Simulation summary

Crystal	Symmetry	Case	Functional	Remark	Result
BaNdSn$_{2}$S$_{6}$	Pmc2$_{1}$	-	r²SCAN	-	ΔE(VB1–VB2) 0.00 eV
Nd$_{3}$Tl	Pm-3m	-	r²SCAN	-	EFG V$_{zz}$ (Tl) 0.00 ×10²¹ V/m²
Fe$_{4}$CoGa$_{2}$	R-3m	-	r²SCAN	-	per-atom electron population of the occupied Fe(3d) states 6.8; occupied Fe 3d band center relative to the Fermi level -2.55 eV; per-atom electron population of the occupied Co(3d) states 7.9; occupied Co 3d band center relative to the Fermi level -2.30 eV; per-atom electron population of the occupied Ga(4s) states 1.2; occupied Ga 4s band center relative to the Fermi level -7.56 eV
YZn$_{12}$(110) surface	I4/mmm	half a layer of Zn termination above 2 Zn and 2 Zn	r²SCAN	-	shift of the outer Zn atoms toward the vacuum, relative to the slab midplane -0.05 Å
Ca$_{2}$AlRuO$_{6}$	P4/mmm	-	r2SCAN shifted to the HSE06 gap	-	calculated E$_{onset}$ − E$_{g}$ 0.17 eV; photon energy at which the direct absorption coefficient reaches 10 μm⁻¹ 2.50 eV; direct optical absorption coefficient α at λ = 589 nm 0.00 per μm; theoretical maximum power conversion efficiency of a 0.5 μm thick solar cell from direct absorption 12.8 %
Y$_{5}$Cu$_{4}$Au	P4/mmm	-	r²SCAN	-	per-atom electron population of the occupied Y(4d) states 2.2; occupied Y 4d band center relative to the Fermi level -2.04 eV; per-atom electron population of the occupied Cu(3d) states 9.7; occupied Cu 3d band center relative to the Fermi level -3.12 eV; per-atom electron population of the occupied Au(5d) states 9.6; occupied Au 5d band center relative to the Fermi level -5.17 eV
CaMn$_{4}$C$_{3}$	P4/mmm	-	GGA-PBEsol	-	calculated density 5.66 g/cm3; signed distance to the hull of all other phases (positive above) 138 meV per atom; density of states at the Fermi level 0.70 per eV per atom
YGeS$_{3}$	P2$_{1}$/c	-	r²SCAN	-	average Bader volume per Y atom 15.3 Å^3; average Bader volume per Ge atom 13.3 Å^3; average Bader volume per S atom 27.7 Å^3
AuPd	I4$_{1}$/amd	lattice parameters set to PtPd values	LDA (VWN)	doubtful	mean carrier speed at the Fermi energy 3.506 10⁵ m/s
Rb$_{3}$Cu$_{2}$PuCl$_{9}$	C2/m	-	r2SCAN+rVV10	-	calculated E$_{gap}$ with SO coupling 0.00 eV
KTlBr$_{4}$	Pnna	-	a calculation of effective masses (r2SCAN on HSE06's structure, without spin-orbit coupling)	-	VB1–VB2 splitting at the VBM 0.02 eV
CuP$_{3}$O$_{9}$	P2$_{1}$2$_{1}$2$_{1}$	-	r²SCAN	-	spontaneous magnetization 0.16 T
Na$_{3}$ErY$_{2}$S$_{6}$	C2/m	-	r²SCAN	4f levels left out	energy above the ground-state hull 0.0 meV per atom; calculated density 3.74 g/cm3
C12H16FeN2O8	C2/m	-	HSE	-	calculated minimum direct energy gap 2.35 eV
PdRh$_{3}$Se$_{8}$	C2/m	-	r2SCAN+rVV10	-	ρ × λ (worst axis) 21.4 ×10⁻¹⁶ Ω m²
Fe$_{4}$N$_{3}$	I4/mmm	spins antiparallel between neighbouring (100) planes	r²SCAN	-	magnetic moment 0.00 μB/atom
LaPdAl$_{2}$	Cmcm	-	r²SCAN	-	B$_{0}$ 86 GPa
Cs$_{3}$VO(CO$_{3}$)(O$_{2}$)$_{2}$	Cm	-	r2SCAN shifted to the HSE06 gap	-	photon energy at which the direct absorption coefficient reaches 1 μm⁻¹ 4.21 eV; calculated E$_{onset}$ − E$_{g}$ 0.13 eV; photon energy at which the direct absorption coefficient reaches 10 μm⁻¹ 4.49 eV; direct optical absorption coefficient α at λ = 589 nm 0.00 per μm; theoretical maximum power conversion efficiency of a 0.5 μm thick solar cell from direct absorption 0.0 %
Y2Pd2Ag3	C2/m	-	r²SCAN	-	average Y Bader charge 1.72 e; average Pd Bader charge -1.15 e; average Ag Bader charge -0.38 e
amorphous Sb28Ge10Se52S10	-	-	r2SCAN+rVV10	a learned potential made the glass	specific heat capacity in the harmonic approximation at 500 K 0.286 kJ/(kg K); specific heat capacity in the harmonic approximation at 600 K 0.287 kJ/(kg K)
CaY2Sn2	P4/mbm	-	r²SCAN	-	ρ × λ (worst axis) 46.2 ×10⁻¹⁶ Ω m²
Au2CdI4	I-42m	-	r²SCAN	without LO-TO splitting	top zone-centre optical mode 141 1/cm
orthorhombic Ag2HgGeO4	Fmm2	-	r²SCAN	-	solar absorptance of an opaque sample 84 %; visible transmittance T$_{vis}$ at a film thickness of 10 nm 81 %; hyperbolic bandwidth 0.00 eV; absorptive part ε$_{2}$ of the interband dielectric function averaged from 800 to 2500 nm 2.1
Y$_{2}$Ni$_{3}$CuGe$_{4}$	P-4m2	-	r²SCAN	-	ρ × λ (worst axis) 18.3 ×10⁻¹⁶ Ω m²